DFT results

With DFT-HSE06, we obtain for Li substituting for Cd in Cd2Sn2AsP3 [C2] a (-/0) level relative to the valence band maximum of 0.02 eV and a (-/0) level's depth below the conduction band minimum of 0.94 eV.
Calculations on F substituting for O in calcium ferrite-type strontium scandate (Wyckoff site 4c, atomic coordinates 0.38, 0.25, 0.52) with DFT-HSE06 (remark: further charges may be stable) yield a (0/+) level relative to the valence band maximum of 5.12 eV and a (0/+) level's depth below the conduction band minimum of 0.04 eV.
Calculations on N substituting for O in C16H6O8Pb2 [C2/m] (on the 8j site with fractional coordinates 0.2, 0.19, 0.79) with DFT-HSE06 yield a (-/0) level relative to the valence band maximum of 1.46 eV and a (-/0) level's depth below the conduction band minimum of 1.79 eV.
With r2SCAN with HSE06 band edges, we obtain for a Ta vacancy in barium cadmium tantalate [P-3m1] a (0/+) level relative to the valence band maximum of 0.91 eV, a (0/+) level's depth below the conduction band minimum of 4.18 eV, a (-/0) level relative to the valence band maximum of 1.67 eV, a (-/0) level's depth below the conduction band minimum of 3.42 eV, a (5-/-) level relative to the valence band maximum of 2.48 eV and a (5-/-) level's depth below the conduction band minimum of 2.61 eV.
Calculations on As vacancy in CuPt-ordered GaAlAs2 [R3m] (site 3a at 0 0 0.62) with DFT-HSE06 (remark: further charges may be stable) yield a (+/3+) level relative to the valence band maximum of 0.25 eV, a (+/3+) level's depth below the conduction band minimum of 1.46 eV, a (-/+) level relative to the valence band maximum of 0.85 eV, a (-/+) level's depth below the conduction band minimum of 0.87 eV, a (3-/-) level relative to the valence band maximum of 1.63 eV and a (3-/-) level's depth below the conduction band minimum of 0.09 eV.
With r2SCAN with HSE06 band edges, we obtain for H at an interstitial site in yttrium pentaphosphide [P21/m] a (0/+) level relative to the valence band maximum of 0.67 eV and a (0/+) level's depth below the conduction band minimum of 0.04 eV.
With DD-RSH-CAM, we obtain for H at an interstitial site in CaCuAs [P63/mmc] a (-/0) level relative to the valence band maximum of 0.00 eV and a (-/0) level's depth below the conduction band minimum of 0.62 eV.
With r2SCAN+rVV10 with HSE06 band edges, we obtain for a Hg vacancy in MgHg4S5 [I-4m2] (Wyckoff position 4e at (0, 0, 0.2)) (remark: further charges may be stable) a (2+/4+) level relative to the valence band maximum of 0.28 eV, a (2+/4+) level's depth below the conduction band minimum of 0.68 eV, a (2-/2+) level relative to the valence band maximum of 0.58 eV and a (2-/2+) level's depth below the conduction band minimum of 0.38 eV.
Calculations on Ti vacancy in TiSn7O16 [Immm] with DFT-HSE06 yield a (4-/3-) level relative to the valence band maximum of 2.03 eV and a (4-/3-) level's depth below the conduction band minimum of 1.36 eV.
With DFT-HSE06, we obtain for Br substituting for Se in barium diselenide [C2/c] a (-/+) level relative to the valence band maximum of 0.78 eV and a (-/+) level's depth below the conduction band minimum of 0.86 eV.
With r2SCAN+rVV10 with HSE06 band edges, we obtain for C substituting for As in CuAu-ordered Ga2SbAs a (-/0) level relative to the valence band maximum of 0.02 eV and a (-/0) level's depth below the conduction band minimum of 0.64 eV.
With r2SCAN with HSE06 band edges, we obtain for an In vacancy in In2SnO5 [Cmcm] (remark: further charges may be stable) a (3-/2-) level relative to the valence band maximum of 2.51 eV and a (3-/2-) level's depth below the conduction band minimum of 0.41 eV.